Calculated properties

Task: estimate the PBEsol result for ZnSiO3 (space group Pm-3m).
Answer: D(E) averaged from about 0.2 eV below to about 0.2 eV above EF 0.117 states/eV per atom, arithmetic mean of the Voigt and Reuss shear moduli 116.6 GPa, VRH Young's modulus 303.3 GPa, C11 350.7 GPa, C12 203.7 GPa and C44 159.0 GPa

Task: estimate the N12 result for a (100)-oriented LiFeN surface (space group Pmn21) (7.1 Å film).
Answer: D(E) averaged from about 0.2 eV below to about 0.2 eV above EF 0.383 states/eV per atom, spin polarisation in the vicinity of the Fermi level -23.98 % and largest on-site spin moment 1.818 μ_B

Q: What does LDA give for VSn2S6 (space group R-3) (on the lattice of NbSn2S6)?
A: The D(E) averaged from about 0.2 eV below to about 0.2 eV above EF is 0.461 states/eV per atom.

Task: estimate the PBEsol result for NaAu (space group Cmcm).
Answer: D(E) averaged from about 0.2 eV below to about 0.2 eV above EF 0.244 states/eV per atom and average Fermi velocity 10.90 10⁵ m/s

Q: What does r2SCAN give for La2Cu3Ge (space group Pmm2) (on the lattice of La2Zn3Ge)?
A: The D(E) averaged from about 0.2 eV below to about 0.2 eV above EF is 0.567 states/eV per atom, the Drude plasma energy ħω_p averaged over directions is 3.087 eV and the directionally averaged resistivity–mean free path product is 22.04 10⁻¹⁶ Ω m².

Task: estimate the HSE06 result for Hf2IrAl5 (space group C2/m) (on the lattice of Ti2IrAl5).
Answer: D(E) averaged from about 0.2 eV below to about 0.2 eV above EF 0.306 states/eV per atom

Q: What does r2SCAN give for LaTi2Si2N (space group I4/mmm) (on the lattice of LaRu2Si2N) (remark: doubtful: the average over energy may be far from the value at the Fermi level itself, and can even change the other way)?
A: The D(E) averaged from about 0.2 eV below to about 0.2 eV above EF is 0.987 states/eV per atom.

Q: What does PBEsol give for AlB2-type TaB2 (space group P6/mmm) (+1.2% biaxial strain in the (10-10) plane)?
A: The D(E) averaged from about 0.2 eV below to about 0.2 eV above EF is 0.350 states/eV per atom, the average Fermi velocity is 8.552 10⁵ m/s, the strain energy Es is 5.248 meV/atom and the avg. in-plane stress (+ = tension) is 7.738 GPa.

Q: What does TM give for Sc2TiC3 (space group P-3m1)?
A: The D(E) averaged from about 0.2 eV below to about 0.2 eV above EF is 0.529 states/eV per atom.

Task: estimate the PBEsol result for MgSc3O (space group Pm-3m).
Answer: D(E) averaged from about 0.2 eV below to about 0.2 eV above EF 0.558 states/eV per atom, arithmetic mean of the Voigt and Reuss shear moduli 66.48 GPa, VRH Young's modulus 160.5 GPa, C11 163.8 GPa, C12 54.99 GPa and C44 76.03 GPa

Q: What does PBEsol give for Y2AuMg (space group Fm-3m) (-2% biaxial strain in the (111) plane)?
A: The D(E) averaged from about 0.2 eV below to about 0.2 eV above EF is 0.855 states/eV per atom, the average Fermi velocity is 3.332 10⁵ m/s, the strain energy Es is 6.905 meV/atom and the avg. in-plane stress (+ = tension) is -2.507 GPa.

Q: What does vdW-DF3-opt1 give for NbGeAs (space group P4/nmm)?
A: The D(E) averaged from about 0.2 eV below to about 0.2 eV above EF is 0.320 states/eV per atom.

Q: What does r2SCAN+SOC give for Ba2Rh2Zn (space group R-3m)?
A: The D(E) averaged from about 0.2 eV below to about 0.2 eV above EF is 0.670 states/eV per atom.

Q: What does HSE06 give for Zr2AgAl (space group Pmm2) (on the lattice of Zr2AgIn)?
A: The D(E) averaged from about 0.2 eV below to about 0.2 eV above EF is 0.507 states/eV per atom and the average Fermi velocity is 4.494 10⁵ m/s.

Task: estimate the PBEsol result for the (0001) surface of Rh3Al4 (space group R-3m) (20.2 Å film).
Answer: D(E) averaged from about 0.2 eV below to about 0.2 eV above EF 0.463 states/eV per atom

Task: estimate the optPBE-vdW result for ScPdSn2 (space group P4/nmm) (on the lattice of GdPdSn2).
Answer: D(E) averaged from about 0.2 eV below to about 0.2 eV above EF 0.597 states/eV per atom

Q: What does HSE06 give for FeGa2Si (space group P63/mmc) (-1.2% biaxial strain in the (0001) plane)?
A: The D(E) averaged from about 0.2 eV below to about 0.2 eV above EF is 0.282 states/eV per atom, the strain energy Es is 4.937 meV/atom and the avg. in-plane stress (+ = tension) is -5.194 GPa.

Q: What does LDA (VWN) give for Nb7Ru (space group I4/mmm)?
A: The D(E) averaged from about 0.2 eV below to about 0.2 eV above EF is 0.819 states/eV per atom.

Q: What does BLYP give for a film with its surfaces parallel to the (010) planes of Ru2CuAl3 (about 12 Å thick ({110} on the underlying cubic axes), with W for the outermost Ru)?
A: The D(E) averaged from about 0.2 eV below to about 0.2 eV above EF is 0.452 states/eV per atom.

Task: estimate the r2SCAN result for the (101) surface of V5S4 (space group I4/m) (5.9 Å film).
Answer: D(E) averaged from about 0.2 eV below to about 0.2 eV above EF 0.609 states/eV per atom

Task: estimate the PBEsol result for Gd3ScO (space group Pm-3m) (-2.4% biaxial strain in the (001) plane) (remark: not the ground state).
Answer: D(E) averaged from about 0.2 eV below to about 0.2 eV above EF 0.978 states/eV per atom, spin polarisation in the vicinity of the Fermi level -25.76 %, largest on-site spin moment 6.970 μ_B, strain energy Es 9.906 meV/atom and avg. in-plane stress (+ = tension) -3.148 GPa

Q: What does AM05 give for Sc2TaPt3 (space group Immm)?
A: The D(E) averaged from about 0.2 eV below to about 0.2 eV above EF is 0.546 states/eV per atom.

Task: estimate the HSE06 result for a (100)-oriented BaCoNiP2 surface (space group I-4m2) (3.8 Å film).
Answer: D(E) averaged from about 0.2 eV below to about 0.2 eV above EF 0.292 states/eV per atom

Task: estimate the r2SCAN result for Ge4SnC3 (space group P3m1).
Answer: D(E) averaged from about 0.2 eV below to about 0.2 eV above EF 0.164 states/eV per atom